DFT results

HSE06 hybrid DFT predicts that GaMgAsO in Pca21 has a calculated band gap of 1.78 eV.

HSE06 hybrid DFT gives SrAu4Si in Cmcm a calculated band gap of 0.00 eV.